First-principles data

Q: What does DFT-r2SCAN give for CCe₅Ge₃ (space group Pm, no. 6)?
A: The band center ε_4p − E_F of occupied Ge states is -1.62 eV, the carbon 2p occupation number per atom is 3.0 and the band center ε_2p − E_F of occupied C states is -1.81 eV.